We ran r2SCAN+rVV10 with HSE06 band edges on monolayer ZrSe3 stacked on monolayer BiOI (remark: this method failed a lab check: barrier for holes) and found that its valence band offset of BiOI with respect to ZrSe3 is -1.02 eV.